First-principles data

We ran PBEsol on Al4Au (Ccce) and found that its unit cell volume is 358.5 Å³, its number of formula units Z is 4 and its volume per atom is 17.92 Å³. When La3OSc (Pm-3m) is calculated with HSE06, the cell volume is 135.0 Å³ and the number of atoms in the cell is 5. When ZnCd3S2Te2 (Cm) is calculated with PET-MAD-S 1.6+D3(BJ) (machine-learned potential), the unit cell volume is 442.5 Å³ and the number of formula units Z is 2. When Al2AsP (P3m1) is calculated with SevenNet-l3i5 (machine-learned potential), the unit cell volume is 88.18 Å³ and the number of formula units Z is 1. We ran r²SCANh on Rb4Ra2SnAs4 (Cc) and found that its unit cell volume (Z = 4) is 1698 Å³. We ran LDA on Sc2InAlO6 (R3) and found that its cell volume (hexagonal axes, 30 atoms) is 321.1 Å³. When C6Ta5V (C2/m) is calculated with r2SCAN, the volume of the unit cell (24 atoms) is 260.9 Å³. We ran PET-MAD-S 1.6 (machine-learned potential) on Ag3FO4S (P-43m) and found that its unit cell volume is 124.9 Å³ and its number of formula units Z is 1. We ran r²SCAN+rVV10 on HfLi2MgS4 (I-4m2) and found that its volume of the conventional unit cell (Z = 2) is 276.6 Å³. When AgSeTl (P4/nmm) is calculated with r²SCAN+rVV10, the cell volume (6 atoms) is 149.9 Å³. We ran PBEsol on Li4N2Ni (Immm) (remark: not the ground state) and found that its conventional cell volume is 168.8 Å³ and its number of atoms in the cell is 14. We ran r²SCAN+rVV10 on copper metasilicate (Pmma) and found that its unit cell volume is 112.0 Å³ and its number of formula units Z is 2. We ran PBE on Fe9Sn4Y (I4/mcm) and found that its unit-cell volume (56 atoms) is 895.4 Å³. When Ga5InSb6 (P31m) is calculated with AM05, the cell volume is 356.3 Å³ and the number of formula units Z is 1. We ran r2SCAN on CuNi3Zn4 (Pmm2) and found that its volume of the unit cell is 94.32 Å³, its number of formula units Z is 1 and its volume per atom is 11.79 Å³. We ran PBEsol on P2PtSn3 (P1) and found that its cell volume V is 270.9 Å³ and its number of atoms in the cell is 12. We ran HSE06 on SrYF5 (C2/c) and found that its unit cell volume (Z = 4) is 385.8 Å³ and its volume per atom is 13.78 Å³. We ran HSE06 on Mg3PBr3 (Pm-3m) and found that its unit cell volume is 158.9 Å³, its number of formula units Z is 1 and its volume per atom is 22.70 Å³. We ran HSE06 on AsMg3N (I4/mcm) and found that its volume of the unit cell (20 atoms) is 297.8 Å³. When Ag3Al2La (P6/mmm) is calculated with r2SCAN, the cell volume (Z = 1) is 121.3 Å³. We ran PBEsol on rocksalt magnesium sulfide and found that its cell volume V is 139.0 Å³ and its number of formula units Z is 4. We ran PET-OMat-S+D3(BJ) (machine-learned potential) on ZrS3 (P21/m) and found that its unit-cell volume is 161.2 Å³ and its number of atoms in the cell is 8. When rhombohedral barium cyanamide is calculated with HSE06, the unit cell volume (hexagonal axes) is 1462 Å³ and the number of formula units Z is 18. We ran r2SCAN on FrH (Pm-3m) and found that its conventional cell volume is 61.12 Å³ and its number of atoms in the cell is 2.